Computed values

[r²SCAN+rVV10] monoclinic NOP2Sr6 [C2/m]: unscreened Drude ħω_p = 2.62 eV, minimum unscreened ħω_p over polarizations = 2.50 eV, lowest volume plasmon energy E_p = 1.28 eV, above-plasmon transparency window width = 0.00 eV, α_s (opaque sample) = 74 %, T_vis of a 10 nm film = 89 %
[WC] tetragonal Mg2PbTi [P4/mmm], using the Mg2TiHg cell parameters: density of states within about 0.2 eV of the Fermi energy = 0.613 states/eV per atom, mean magnitude of the group velocity on the Fermi surface = 3.796 10⁵ m/s
[r²SCAN] tetragonal B2Mn2Sc [I4/mmm] (remark: metallic, and in good metals electrons carry most of the heat): ratio of bulk modulus to shear modulus = 1.19, v_l = 7.57 km s⁻¹, speed of sound (transverse waves) = 4.76 km s⁻¹, mean acoustic wave velocity = 5.24 km s⁻¹, Debye temperature θ_D = 702 K, κ_ph,min = 1.9 W/(m·K)
[r²SCAN with HSE06 band edges] monoclinic BaF10Ti2 [C2/c], yttrium replacing barium (Y_Ba) (remark: further charges may be stable): charge-state transition level (+/0) referenced to the VBM = 4.44 eV, charge-state transition level (+/0) under the CBM = 1.76 eV
[r²SCAN] orthorhombic CaNbO3: L* (CIELAB colour) = 40, a* (CIELAB colour) = 53, CIE b* = 24, CIE 1976 a,b chroma = 58
[r²SCAN] rhombohedral Bi2PS [R-3m]: calculated E_g = 0.00 eV
[r²SCAN] tetragonal FrInO2 [I-42d], +2% strain along [100], no Poisson relaxation: lowest optical-branch frequency at the BZ center (negative for an imaginary mode) = 53.08 cm-1, orientationally averaged electronic relative permittivity ε_r,∞ = 3.716, directionally averaged long-wavelength refractive index = 1.928
[r²SCAN] Cs2CeF6 [P-3m1]: mean atoms-in-molecules (AIM) charge on Cs = 0.93 e, mean atoms-in-molecules (AIM) charge on Ce = 2.60 e, mean atoms-in-molecules (AIM) charge on F = -0.74 e